HSE06 hybrid DFT gives Cl incorporated on the C sublattice neighboring N incorporated on the C sublattice in 4H-silicon carbide [P6_3mc] (remark: Cl_C–N_C(+4) may not be converged; shallow levels aren't counted) a maximum stable defect charge q of 4 e.